{"formula": "beta-SrAl₂O₄", "sg": "#173", "case": "Al-site Mg, 6c position, (x, y, z) = (0.02, 0.34, 0.7), growth chemical potentials minimizing the defect's E_form", "xc": "r2SCAN with HSE06 band edges", "formation energy with Fermi level in mid gap [eV]": 0.90}
{"formula": "La3CuSiSe7", "sg": "P63", "case": "N on Se's site, site 6c at 0.11 0.58 0.73, in the growth that favours it most", "xc": "r2SCAN+rVV10 with HSE06 band edges", "remark": "further charges may be stable", "formation energy with Fermi level in mid gap [eV]": 2.29}
{"formula": "spinel ZnIn₂O₄", "case": "In-site Tb, in the growth environment that most promotes this defect", "xc": "r2SCAN with HSE06 band edges", "formation energy with Fermi level in mid gap [eV]": 0.76}
{"formula": "Li3 Na1 O4 Si1", "sg": "#88", "case": "Si-on-Li antisite defect, Wyckoff position 16f (0.03, 0.09, 0.56), at the chemical potential limit most favorable to the defect", "xc": "r2SCAN with HSE06 band edges", "remark": "further charges may be stable", "formation energy with Fermi level in mid gap [eV]": 1.34}